## NiZr<sub>2</sub>Te<sub>4</sub> (Cm)
r²SCAN+rVV10 results
solar absorptance α<sub>s</sub> (opaque): 55 %
T<sub>vis</sub> of a 10 nm film: 33 %
width of the hyperbolic frequency range: 0.00 eV
mean imaginary dielectric constant ε₂ due to interband transitions at wavelengths of 800 to 2500 nm: 21

## CeYS<sub>2</sub>F<sub>2</sub> (P4mm)
r2SCAN meta-GGA results
solar absorptance α<sub>s</sub> (opaque): 81 %
T<sub>vis</sub> of a 10 nm film: 89 %
mean imaginary dielectric constant ε₂ due to interband transitions at wavelengths of 800 to 2500 nm: 0.47

## Ca2Au2AsP (P-6m2)
r2SCAN meta-GGA results
solar absorptance α<sub>s</sub> (opaque): 58 %
T<sub>vis</sub> of a 10 nm film: 23 %
width of the hyperbolic frequency range: 0.00 eV
mean imaginary dielectric constant ε₂ due to interband transitions at wavelengths of 800 to 2500 nm: 8.7

## CaY<sub>2</sub>InN (P4/mmm)
r2SCAN meta-GGA results
solar absorptance α<sub>s</sub> (opaque): 57 %
T<sub>vis</sub> of a 10 nm film: 27 %
width of the hyperbolic frequency range: 0.00 eV
mean imaginary dielectric constant ε₂ due to interband transitions at wavelengths of 800 to 2500 nm: 14

## ScPdAs (P6<sub>3</sub>mc)
r2SCAN meta-GGA results
solar absorptance α<sub>s</sub> (opaque): 54 %
T<sub>vis</sub> of a 10 nm film: 23 %
width of the hyperbolic frequency range: 0.00 eV
mean imaginary dielectric constant ε₂ due to interband transitions at wavelengths of 800 to 2500 nm: 14

## Eu<sub>5</sub>Bi<sub>3</sub> (P6<sub>3</sub>/mcm)
r²SCAN+rVV10 results
solar absorptance α<sub>s</sub> (opaque): 62 %
T<sub>vis</sub> of a 10 nm film: 35 %
width of the hyperbolic frequency range: 0.00 eV
mean imaginary dielectric constant ε₂ due to interband transitions at wavelengths of 800 to 2500 nm: 10

## Rb<sub>2</sub>Tl<sub>2</sub>Te<sub>3</sub> (C2/m)
r²SCAN+rVV10 results
solar absorptance α<sub>s</sub> (opaque): 65 %
T<sub>vis</sub> of a 10 nm film: 68 %
width of the hyperbolic frequency range: 0.66 eV
mean imaginary dielectric constant ε₂ due to interband transitions at wavelengths of 800 to 2500 nm: 11

## RuIr<sub>2</sub>Te<sub>6</sub> (C2/m)
r2SCAN meta-GGA results
solar absorptance α<sub>s</sub> (opaque): 52 %
T<sub>vis</sub> of a 10 nm film: 19 %
width of the hyperbolic frequency range: 0.00 eV
mean imaginary dielectric constant ε₂ due to interband transitions at wavelengths of 800 to 2500 nm: 12

## pilsenite (Bi<sub>4</sub>Te<sub>3</sub>)
r²SCAN+rVV10 results
solar absorptance α<sub>s</sub> (opaque): 34 %
T<sub>vis</sub> of a 10 nm film: 7 %
width of the hyperbolic frequency range: 0.00 eV
mean imaginary dielectric constant ε₂ due to interband transitions at wavelengths of 800 to 2500 nm: 36